DFT results

compound & theory & interfacial work of separation [J m⁻²] & shortest interfacial contact distance [angstrom] & interfacial dipole [eV] \\
\hline
R-3m CaCN2(11-20) on P4mm BaTiO3(110) & r2SCAN+rVV10 & 1.29 & 2.14 & -0.645 \\